Q: What Sommerfeld coefficient has been measured for Al68Cu17Ru15 (icosahedral quasicrystal, approximate value)?
A: 0.28 ×10⁻⁴ k_B/K per atom.